First-principles data

DFT (r2SCAN) predicts that Ta4Sr3O12 in Im-3m has a total magnetic moment per formula unit of 0.00 μB.